First-principles data

Au4Cd3Si (I4/mmm) by r2SCAN+rVV10 → unit cell volume 310.7 Å³, number of atoms in the cell 16